Compound & Symmetry & System & Theory & Remark & Result \\
\hline
Ba3SrZn2W2O12 & R3m & V on Zn's site, site 3a at 0 0 0.12 & r2SCAN with HSE06 band edges & further charges may be stable & no. of unpaired electrons for defect charge +3 0.00; no. of unpaired electrons for defect charge +2 1; no. of unpaired electrons for defect charge +1 2; no. of unpaired electrons for defect charge 0 3 \\
monoclinic Ca$_{2}$RhIn & No. 8 & - & r2SCAN+rVV10 & - & width of the hyperbolic frequency range 0.00 eV; average imaginary part of the interband relative permittivity (800–2500 nm) 23 \\
cubic ordered Ga$_{0.25}$Al$_{0.75}$Sb & No. 215 & Sb$_{i}$ & hybrid DFT (HSE06) & further charges may be stable & transition level (+1/-1) above E$_{v}$ 0.83 eV; transition level (+1/-1) below E$_{c}$ 0.29 eV \\
monoclinic NaB$_{5}$C$_{10}$N$_{5}$ & No. 8 & - & DFT (r2SCAN) & - & volumetric mass density 2.16 g cm⁻³; energy relative to competing phases 25 meV per atom; cohesion energy 6.92 eV/atom; density of states at the Fermi level 0.10 per eV per atom \\
beta-SiB$_{3}$ & - & mobile holes (h⁺) & r2SCAN + SOC & - & Seebeck coefficient α for a doping density of 1e+18/cm³ at 900 K 721 uV/K; Seebeck coefficient α for a doping density of 1e+19/cm³ at 900 K 524 uV/K; Seebeck coefficient α for a doping density of 1e+20/cm³ at 900 K 332 uV/K; Seebeck coefficient α for a doping density of 1e+21/cm³ at 900 K 171 uV/K \\
La2ZnO4 & Pnma & electrons & HSE06 + SOC & - & Seebeck coefficient α for a doping density of 1e+18/cm³ at 600 K -514 uV/K; Seebeck coefficient α for a doping density of 1e+19/cm³ at 600 K -318 uV/K; Seebeck coefficient α for a doping density of 1e+20/cm³ at 600 K -141 uV/K \\
monoclinic Ba(O$_{2}$)$_{2}$ & No. 14 & - & DFT (r2SCAN) & - & dE_g/dP -23.9 meV/GPa; theoretical volumetric deformation potential of the energy gap 0.67 eV; theoretical V(∂E$_{g}$^dir/∂V) 0.30 eV; d(log moment)/d(log volume) 0.05; inverse volume compressibility 27.8 GPa \\
monoclinic Sc$_{2}$RuSi$_{2}$ & No. 12 & - & DFT (r2SCAN) & - & room-temperature resistivity 110 μΩ·cm \\
tetragonal CuZn$_{2}$GaS$_{4}$ & No. 121 & - & DFT (r2SCAN) & signs depend on the cell's orientation & r$_{63}$^el 0.80 pm/V; r$_{41}$^el 0.82 pm/V \\
orthorhombic PbS$_{2}$ & No. 60 & - & DFT (r2SCAN) & - & formation energy -0.4 eV/atom \\
tetragonal ordered Hf$_{0.75}$Zr$_{0.25}$O$_{2}$ & No. 121 & Al$_{Hf}$, site 2a at 0 0 0 & r2SCAN with HSE06 band edges & - & zero-phonon transition energy for electron capture by the q = 0 defect 5.16 eV; E$_{rel}$ (e⁻ capture at q = 0) 1.81 eV; mean energy of the phonons coupled to electron capture by a center of charge 0 50 meV; Huang–Rhys factor S (lower bound, electron capture, q = 0) 36.3; classical barrier for electron capture by multiphonon emission at a center of charge 0 1.55 eV; emission peak energy for radiative electron capture in charge state 0 3.35 eV \\
hexagonal ZrNi$_{2}$Zn & No. 194 & - & DFT (r2SCAN) & - & single-crystal elastic constant C11 238 GPa; single-crystal elastic constant C12 131 GPa; single-crystal elastic constant C13 110 GPa; single-crystal elastic constant C33 242 GPa; single-crystal elastic constant C44 54.8 GPa \\
SrY3Fe4O12 & Pm & - & hybrid DFT (HSE06) & - & largest sphere-integrated Fe moment magnitude 3.91 Bohr magnetons; largest sphere-integrated O moment magnitude 0.14 Bohr magnetons \\
triclinic Ba$_{13}$Nb$_{14}$O$_{42}$ & No. 2 & - & DFT (r2SCAN) & - & modulus of rigidity (G) 102 GPa; Young's modulus 260 GPa; lateral contraction ratio ν 0.27; volumetric mass density 6.53 g cm⁻³; inverse volume compressibility 187 GPa; A$_{U}$ 0.12 \\
tetragonal BaMn$_{2}$Ge$_{2}$ (101) surface & No. 139 & 7.7 Å film & PBEsol+DMFT & - & largest lasting magnetic moment of any d shell in the paramagnetic regime 2.886 Bohr magnetons; largest instantaneous d-shell magnetic moment 3.180 Bohr magnetons \\
MgB12C2 & C2/c & electrons & HSE06 + SOC & - & Seebeck coefficient α for a doping density of 1e+18/cm³ at 300 K -386 uV/K; Seebeck coefficient α for a doping density of 1e+19/cm³ at 300 K -199 uV/K; Seebeck coefficient α for a doping density of 1e+20/cm³ at 300 K -96 uV/K; Seebeck coefficient α for a doping density of 1e+21/cm³ at 300 K -44 uV/K \\
monoclinic Ca$_{3}$Au$_{4}$P$_{2}$ & No. 12 & - & DFT (r2SCAN) & - & electronic density of states N(E$_{F}$) with SO coupling 0.17 per eV per atom \\
C12H10Cl2Cu2N2 & P21/c & - & r2SCAN+rVV10 & - & single-crystal elastic constant C44 5.2 GPa; single-crystal elastic constant C55 4.2 GPa; single-crystal elastic constant C66 2.5 GPa; single-crystal elastic constant C15 0.3 GPa; single-crystal elastic constant C25 -2.1 GPa; single-crystal elastic constant C35 1.7 GPa \\
tetragonal RhPdBi & No. 129 & - & DFT (r2SCAN) & elastically unstable & volumetric mass density 12.3 g cm⁻³ \\
Na8Ga2O7 & P21/c & Ga vacancy, site 4e at 0.19 0.72 0.15, in the growth that favours it most & r2SCAN with HSE06 band edges & further charges may be stable & formation energy with the Fermi level at midgap 2.93 eV \\
tetragonal Sc$_{2}$Te & No. 139 & +3% biaxial strain in the (001) plane & DFT-PBEsol & - & min. optical phonon freq. at Γ (imag. as negative) 83.68 cm⁻¹ \\
NpTe2 & P4/nmm & - & r2SCAN+rVV10 & - & electronic density of states N(E$_{F}$) with SO coupling 0.21 per eV per atom \\
Zn2SnSiAs4 & Ama2 & - & SevenNet-0 (machine-learned potential) & - & min. optical phonon freq. at Γ (imag. as negative) 44.69 cm⁻¹ \\
MoCu3Se4 & P-43m & - & LAK & doubtful: it includes the strain energy of another functional's geometry & formation energy -0.4 eV/atom \\
rhombohedral La$_{3}$Ni$_{7}$Ag$_{2}$ & No. 166 & - & DFT (r2SCAN) & - & Bader volume averaged over La sites 20.1 Å^3; Bader volume averaged over Ni sites 14.6 Å^3; Bader volume averaged over Ag sites 17.4 Å^3 \\
orthorhombic MgHg$_{2}$Se$_{2}$S & No. 36 & mobile holes (h⁺) & HSE06 + SOC & - & Seebeck coefficient α for a doping density of 1e+18/cm³ at 600 K 618 uV/K; Seebeck coefficient α for a doping density of 1e+19/cm³ at 600 K 421 uV/K; Seebeck coefficient α for a doping density of 1e+20/cm³ at 600 K 237 uV/K; Seebeck coefficient α for a doping density of 1e+21/cm³ at 600 K 98 uV/K \\
rhombohedral AuRhS$_{2}$ & No. 166 & - & DFT (r2SCAN) & - & hole eff. mass (ab plane) 1.7 m_e; hole effective mass along [001] 0.47 m_e \\
tetragonal CaLa$_{2}$InN & No. 123 & - & MS-B86bl & - & formation energy -0.8 eV/atom \\
tetragonal Mg$_{2}$Pd$_{5}$ZnSi$_{2}$ & No. 127 & - & DFT (r2SCAN) & - & R at λ = 450 nm 44 %; R at λ = 550 nm 51 %; R at λ = 633 nm 60 %; R at λ = 650 nm 62 % \\
rhombohedral CaGa$_{2}$N$_{2}$ & No. 166 & - & DFT (r2SCAN) & - & r2SCAN full-QHA average linear CTE at 300 K 8.5 ppm/°C; percentage of the positive CTE contribution offset by negative-Grüneisen modes at 300 K (r2SCAN) 0.00 %; phonon thermal conductivity divided by linear expansion coefficient at 300 K from r2SCAN 2.72 MW/m \\
tetragonal Ag$_{5}$ZnGa & No. 123 & - & DFT (r2SCAN) & - & average imaginary part of the interband relative permittivity (800–2500 nm) 26 \\
orthorhombic BaMo$_{2}$O$_{5}$(SeO$_{3}$)$_{2}$ & No. 36 & - & DFT (r2SCAN) & - & Froehlich coupling parameter of the electron polaron 5.85; hole–LO-phonon Fröhlich coupling α$_{h}$ 7.70; average LO phonon energy 54 meV \\